DFT (r2SCAN) gives tetragonal Ce<sub>3</sub>PdIn<sub>11</sub> intermetallic [P4/mmm] a maximum integrated spin magnetization within an atomic sphere of 0.98 μB.
r2SCAN+rVV10 with HSE06 band edges predicts that a strontium disulfide (100)/strontium selenide (100) junction, lattice match 2 has a valence-band offset (SrS<sub>2</sub> minus SrSe) of 0.897 eV and a conduction-band offset (SrS<sub>2</sub> minus SrSe) of 0.333 eV.
DFT (r2SCAN) gives orthorhombic Co<sub>5</sub>NiAl<sub>6</sub> intermetallic [Cmmm] a bulk modulus K of 178 GPa.
r2SCAN shifted to the HSE06 gap gives orthorhombic bismuth copper oxide BiCuO<sub>3</sub> [Pnma] a long-wavelength index of refraction of 2.72, a high-frequency relative permittivity of 7.40, an index of refraction n for 589 nm light of 3.14, a Δn (long-wavelength limit) of 0.300, a Δn at 589 nm of 0.647 and a threshold energy for direct absorption of 1 per micrometer of 1.65 eV.
r2SCAN + spin-orbit coupling predicts that rhombohedral KBrF<sub>6</sub> [R-3m] has a SOC-induced valence-band spin splitting of 0.00 meV, a spin-splitting coefficient α<sub>VB</sub> of 0.00 eV Å, a conduction-band spin splitting Δ<sub>c</sub> of 0.00 meV and a conduction band spin splitting parameter α<sub>c</sub> of 0.00 eV Å.
DFT (r2SCAN) gives Fe3Sb [P63/mmc] a volumetric mass density of 8.36 g/cm^3, a formation energy with respect to competing phases of 72 meV atom⁻¹, a cohesive energy of 4.06 eV per atom and an electronic density of states at the Fermi level N(E<sub>F</sub>) of 0.46 per eV per atom.
DFT (r2SCAN) predicts that monoclinic NiCu<sub>2</sub>SiO<sub>4</sub> [P2/m] (+1.6% uniaxial deformation along [001]) has a net spin moment of 0.2 Bohr magnetons per atom.
DFT (r2SCAN) predicts that NaLi2Mn4N3S [P4mm] has a volumetric mass density of 3.64 g/cm^3, a formation energy with respect to competing phases of 274 meV atom⁻¹, a cohesive energy of 3.67 eV per atom and an electronic density of states at the Fermi level N(E<sub>F</sub>) of 0.30 per eV per atom.